| formula | space group | method | remark | magnetization M [μB/atom] |
|---|---|---|---|---|
| LiSr2IrO6 | I4/m | r2SCAN | - | 0.20 |
| Zr3TaC2N2 | R-3m | r2SCAN | - | 0.00 |
| TiIrCu | I4mm | PBE | - | 0.00 |
| BaMnCuP2 | P4/nmm | r2SCAN | - | 0.00 |
| SrAlNbO5 | C2/c | r2SCAN | - | 0.00 |
| KBS2 | R-3c | r2SCAN | - | 0.00 |
| Mn3SbO6 | P1 | r²SCAN+U | - | 0.40 |
| LuCrB4 | Pbam | r2SCAN | - | 0.00 |
| AsCl7 | P2_1/m | r²SCAN+D4 | - | 0.00 |
| ScReOs2B2 | P-62m | r2SCAN | - | 0.00 |
| Mn9O8Br2 | P-4m2 | r²SCAN+U | the magnetic order is undecided | 0.26 |
| Th2ZrNi4 | Immm | PBE | - | 0.00 |